First-principles data

We ran r2SCAN+rVV10 on cubic ScPt3(111)/fcc Rh(111) and found that its ideal work of separation (W_sep) is 4.56 J/m^2, its smallest cross-interface atomic separation is 2.74 Å and its contact potential difference (CPD) is -0.25 eV. When P63/mmc Ti3Al(0001) on P63/mmc Pt2Si3(0001) is calculated with r2SCAN+rVV10, the ideal work of separation (W_sep) is 3.54 J/m^2, the smallest cross-interface atomic separation is 2.38 Å and the contact potential difference (CPD) is -0.0898 eV. When Cmcm LaRh(010) on Pm-3m BaSnO3(100), fit 3 is calculated with r2SCAN+rVV10 (remark: this method failed a lab check: work of separation), the ideal work of separation (W_sep) is 3.19 J/m^2. We ran r2SCAN+rVV10 on zinc-blende AlSb(111)B/rhombohedral Bi4Te3(10-14) and found that its ideal work of separation (W_sep) is 0.78 J/m^2, its smallest cross-interface atomic separation is 2.61 Å and its interface dipole potential is 0.28 eV. We ran r2SCAN+rVV10 on tetragonal CuGaTe2(103)/orthorhombic Sb2S3(100) and found that its ideal work of separation (W_sep) is 0.257 J/m^2, its smallest cross-interface atomic separation is 2.30 Å and its interface dipole potential is 0.327 eV. When cubic Li2Te(111)/cubic SnF3(111) is calculated with r2SCAN+rVV10, the ideal work of separation (W_sep) is 0.789 J/m^2, the smallest cross-interface atomic separation is 1.80 Å and the interface dipole potential is -0.758 eV. When a film of Ga(010) on ZnF2(100) is calculated with r2SCAN+rVV10 (remark: this method failed a lab check: a work of adhesion's change between two substrates), the separation work is 0.98 J/m^2, the W_ad (capped at 2γ_metal) is 0.98 J/m^2 and the contact angle is 105 °. When rock-salt InTe(111)/B2 YAg(111) is calculated with r2SCAN+rVV10, the ideal work of separation (W_sep) is 2.57 J/m^2, the smallest cross-interface atomic separation is 2.99 Å and the contact potential difference (CPD) is 2.40 eV. When TaN(10-10) [P-62m]/hexagonal Hf3Al3C5(0001) is calculated with r2SCAN+rVV10, the ideal work of separation (W_sep) is 3.91 J/m^2, the smallest cross-interface atomic separation is 1.86 Å and the contact potential difference (CPD) is 1.46 eV. We ran r2SCAN+rVV10 on scheelite-type SrZnF4(001)/cubic Si(100) and found that its ideal work of separation (W_sep) is 1.17 J/m^2, its smallest cross-interface atomic separation is 1.66 Å and its interface dipole potential is -0.760 eV. When I41/amd Sn(100) on Pbcn FeAl3Si2(110), fit 3 is calculated with r2SCAN+rVV10, the ideal work of separation (W_sep) is 1.55 J/m^2, the smallest cross-interface atomic separation is 2.55 Å and the contact potential difference (CPD) is -0.389 eV. When rhombohedral Bi(0001)/tetragonal CuAlS2(110) is calculated with r2SCAN+rVV10 (remark: this method failed a lab check: work of separation), the ideal work of separation (W_sep) is 0.362 J/m^2.